First-principles data

According to HSE, Sr4AsI5 [#12] has a calculated Eg^dir of 2.73 eV, a D_calc of 4.09 g/cm³ and an energy above the convex hull of competing phases of 6 meV/atom.

According to r2SCAN+U, LiMnFeO4 [#74] (at 600 kelvin) has a κ_lat of 8.5 W/(m·K), a κL (isotopically pure) of 8.5 W/(m·K), a κph with boundary scattering for 100 nm grains of 5.7 W/(m·K), a lattice contribution to the thermal diffusivity of 2.2 mm²/s, a ρc_v of 3.76 MJ/(m³ K) and a heat-capacity-weighted anharmonic linewidth (% of frequency) of 2.8.

At the r²SCAN level, ordered Mg0.25Zn0.75S0.5Se0.5 [#160] (+1% [0001] uniaxial strain) shows an E_strain of 0.720 meV/atom and a uniaxial stress σ (positive in tension) of 1.057 GPa.

According to r²SCAN, SrSc2TiS6 [#162] has a magnetic moment per atom of 0.0 μ_B/atom.

At the r²SCAN level, ordered Hf0.5Ti0.5NbC2 [#10] shows a Ti quadrupolar coupling constant CQ (absolute value) of 4.83 MHz and a highest Ti NQR frequency of 0.944 MHz.

At the a dielectric-dependent hybrid with spin–orbit coupling level, the interface of β-(AlxGa1−x)2O3 (x = 0.75) with β-(AlxGa1−x)2O3 (x = 0.25), strained to β-AlGaO3 (001) (remark: this method failed a lab check: barrier for holes) shows a valence band offset (first layer relative to the second layer) of -0.260 eV.

According to r2SCAN+rVV10, TaTe2Br6 [P-1] has a shear modulus G of 6.6 GPa, a Young's modulus of 17.1 GPa, a Poisson coefficient of 0.29, a D_calc of 5.19 g/cm³, a bulk modulus under hydrostatic loading of 13.1 GPa and a universal anisotropy factor AU of 1.6.

At the HSE06 with spin–orbit coupling level, the interface of InP with CdS1−xSex (x = 0.375), strained to InP (110) (remark: this method failed a lab check: barrier for electrons) shows a conduction band offset (second layer relative to the first layer) of -0.227 eV.

In the lab, CdSiO3 (P21/c) shows a formation enthalpy of -1189 kJ/mol (monoclinic, 298 K). At the rVV10 level, CdSiO3 [P21/c] shows a heat of formation of -2.2 eV atom⁻¹.

According to r2SCAN+rVV10, cubic NiSi2(110) deposited on monoclinic LuNbO4(010) (remark: this method failed a lab check: work of separation) has a work of separation per unit area of 0.26 J m-2.

At the r²SCAN level, NiPtCu6 [#123] shows a L* (CIELAB colour) of 83, a CIE 1976 a* coordinate of 1, a b* of 2 and a chroma C* of 2.

According to r²SCAN, Tl2Zn3RuF12 [#166] has a principal EFG component Vzz at the Tl site of 2.29 ×10²¹ V/m², a (Vxx − Vyy)/Vzz at the Tl site of 0.00, a principal EFG component Vzz at the Zn site of 7.28 ×10²¹ V/m², a (Vxx − Vyy)/Vzz at the Zn site of 0.29, a Zn quadrupolar coupling constant CQ (absolute value) of 21.5 MHz and a highest Zn NQR frequency of 6.34 MHz.